Pb7 Pd5 (#107) by r2SCAN+rVV10 → cell volume V 547.7 Å³, number of atoms in the cell 24
Ag3 Sn1 (#194) by r2SCAN meta-GGA → cell volume V (Z = 2) 151.0 Å³
In5 Sr1 (#191) by HSE06 hybrid DFT → cell volume V (Z = 1) 167.8 Å³
Al1 C5 W4 (#194) by DFT (PBE) → cell volume V 205.6 Å³, number of formula units Z 2
Bi2 La1 Li1 (#129) by r2SCAN meta-GGA → cell volume V 230.3 Å³, number of formula units Z 2
ordered PbSe0.5S0.25Te0.25 (#65) by DFT (PBEsol) → cell volume V (16 atoms) 462.0 Å³, volume per atom 28.88 Å³
Hg5Se4Te (I-4m2) by PET-MAD-S 1.6 (machine-learned potential) → cell volume V 618.0 Å³, number of formula units Z 2
Heusler Rh2CuSn (#225) by HSE06+D3 → cell volume V (Z = 4) 221.9 Å³, volume per atom 13.87 Å³
C1 Ge3 (#156) by GFN1-xTB (tight binding) → cell volume V (8 atoms) 147.1 Å³
Nb1 Rh2 (#139) by HSE06 hybrid DFT → cell volume V 89.20 Å³, number of atoms in the cell 6
As2 Ba2 Mn3 O2 (#139) by r2SCAN meta-GGA → cell volume V 354.2 Å³, number of formula units Z 2
Fe1 Mn3 Rh2 (#123) by r2SCAN meta-GGA → cell volume V 83.09 Å³, number of formula units Z 1